First-principles data

| compound | symmetry | theory | remark | result |
|---|---|---|---|---|
| tetragonal Ba2HfZrO6 | P4/mmm | MACE-MPA-0 (machine-learned potential) | - | unit-cell volume 151.5 Å³; number of atoms in the cell 10 |
| rhombohedral MgSe2 | R-3m | SCAN | - | unit-cell volume (hexagonal axes, 9 atoms) 220.8 Å³; volume per atom 24.53 Å³ |
| ZrCr3Al2C2 | P3m1 | DFT (LDA) | - | unit-cell volume (8 atoms) 95.49 Å³ |
| cubic BaZn | Pm-3m | MS1 | - | unit-cell volume (2 atoms) 68.88 Å³ |
| tetragonal Cr7Ir | I4/mmm | mBEEF | doubtful | unit-cell volume (Z = 2) 208.5 Å³ |
| trigonal InBiSe | P3m1 | PET-OMAD-S (machine-learned potential) | - | unit-cell volume (12 atoms) 326.7 Å³ |
| rock salt TiC | - | MS2 | - | unit-cell volume 80.99 Å³; number of formula units Z 4; volume per atom 10.12 Å³ |
| CsCl-type TmAu | Pm-3m | r2SCANh | - | unit-cell volume 43.54 Å³; number of atoms in the cell 2 |
| MgCo4O8 | C2 | r2SCAN+U | - | unit-cell volume 257.9 Å³; number of formula units Z 2; volume per atom 9.920 Å³ |
| cubic Cs2InAlF6 | Fm-3m | DFT (r2SCAN) | - | unit-cell volume (40 atoms) 731.2 Å³; volume per atom 18.28 Å³ |
| tetragonal ThOS | P4/nmm | BEEF-vdW | - | unit-cell volume 108.7 Å³; number of formula units Z 2 |
| tetragonal BaCoNiP2 | I-4m2 | DFT (r2SCAN) | - | unit-cell volume 181.3 Å³; number of atoms in the cell 10 |
| half-Heusler TiPtGe | F-43m | DFT (PBE) | - | unit-cell volume 214.7 Å³; number of formula units Z 4 |
| Ca4Ga3Ge | Pmm2 | DFT (r2SCAN) | - | unit-cell volume 207.1 Å³; number of formula units Z 1 |
| rhombohedral K2ZnSnBr6 | R3 | r2SCAN+rVV10 | - | unit-cell volume (hexagonal axes) 1064 Å³; number of atoms in the cell 30 |
| monoclinic CdAl4AsP3S | Pm | PET-OMAD-S (machine-learned potential) | - | unit-cell volume 432.1 Å³; number of atoms in the cell 20; volume per atom 21.61 Å³ |
| MoAg2Cu | I4/mmm | r2SCAN-L | - | unit-cell volume (Z = 2) 125.8 Å³; volume per atom 15.72 Å³ |
| triclinic Sr2ZnAlIn2 | P1 | DFT (PBEsol) | - | unit-cell volume 156.0 Å³; number of atoms in the cell 6 |
| MnP-type PtGe | Pnma | DFT (PBEsol) | - | unit-cell volume (Z = 4) 129.3 Å³; volume per atom 16.17 Å³ |
| monoclinic Mg2Br3Cl | Cm | PBE+D3(BJ) | - | unit-cell volume 304.3 Å³; number of formula units Z 2 |
| Cu2Te | C2/m | rVV10 | - | unit-cell volume (12 atoms) 235.1 Å³; volume per atom 19.59 Å³ |
| monoclinic Rb2PbCd2Te4 | C2/m | r2SCAN+rVV10 | - | unit-cell volume 653.7 Å³; number of formula units Z 2 |
| YScO2S | P4mm | DFT (PBEsol) | - | unit-cell volume (Z = 1) 83.20 Å³ |
| Cs2GeCl6 | Fm-3m | DFT (PBE) | - | unit-cell volume 1153 Å³; number of formula units Z 4; volume per atom 32.02 Å³ |
| orthorhombic NdFeO3 | Pnma | DFT (r2SCAN) | - | unit-cell volume (Z = 4) 237.4 Å³; volume per atom 11.87 Å³ |
| r-BS | R-3m | DFT (r2SCAN) | - | unit-cell volume (hexagonal axes, Z = 6) 173.8 Å³ |
| B2 AuZn | Pm-3m | AM05 | - | unit-cell volume (2 atoms) 30.45 Å³ |
| monoclinic Sc2CrMoN5 | P2/m | DFT (r2SCAN) | - | unit-cell volume (Z = 8) 745.2 Å³ |
| ordered Hf0.5Zr0.5O2 | P21/c | DFT (PBE) | - | unit-cell volume (12 atoms) 153.0 Å³; volume per atom 12.75 Å³ |
| monoclinic In3Ga3NAs5 | Pm | DFT (PBEsol) | - | unit-cell volume 275.6 Å³; number of atoms in the cell 12 |
| orthorhombic Gd12Ru2Cu3Ag2 | Imm2 | DFT (r2SCAN) | - | unit-cell volume (Z = 2) 988.8 Å³; volume per atom 26.02 Å³ |
| monoclinic W2Mo2S5Se3 | Cm | r2SCAN+D3(BJ) | - | unit-cell volume 454.0 Å³; number of formula units Z 2 |